DFT results

- Sb4AlN5 [I-4m2]: DFT-r2SCAN unit cell volume 336.8 Å³, number of formula units Z 2